DFT results

tetragonal O6Tc2V (P4_2/mnm) was studied in r2SCAN+U, where its largest altermagnetic splitting between spin-up and spin-down bands equals 0.23 eV, its average altermagnetic (AM) splitting of opposite-spin bands equals 0.031 eV and its energy gain of the most stable altermagnetic configuration over the lowest non-altermagnetic one equals 0.8 meV per magnetic atom.
Within r2SCAN+U, monoclinic AsNi2O7V (Cc) is found to have a largest altermagnetic splitting between spin-up and spin-down bands of 0.14 eV, an average altermagnetic (AM) splitting of opposite-spin bands of 0.033 eV and an energy gain of the most stable altermagnetic configuration over the lowest non-altermagnetic one of 0.8 meV per magnetic atom.